When L12 Al3Nb is calculated with MACE-MPA-0 (machine-learned potential), the cell volume V (Z = 1) is 63.63 Å³.

When cubic perovskite HfO3Pb is calculated with DFT (PBEsol), the unit cell volume (Z = 1) is 69.28 Å³.

When H4LuNaO8Si2 [I-4] is calculated with r²SCAN+rVV10, the unit cell volume (Z = 2) is 287.0 Å³.

When NpPN [Cmcm] is calculated with DFT (r2SCAN), the unit cell volume is 191.5 Å³ and the number of atoms in the cell is 12.

We ran DFT (r2SCAN) on HfMg3Sc4 [P4/mmm] and found that its unit-cell volume (Z = 1) is 187.2 Å³ and its volume per atom is 23.40 Å³.

We ran PET-OMat-S (machine-learned potential) on AlIn3N3P [Pm] and found that its unit-cell volume (8 atoms) is 133.9 Å³.

We ran PET-OMat-S (machine-learned potential) on BiCuOSe [P4/nmm] and found that its unit cell volume (Z = 2) is 141.9 Å³.

We ran r²SCAN+rVV10 on CaCd2Te5Zn2 [R3m] and found that its cell volume (hexagonal axes, 30 atoms) is 1003 Å³.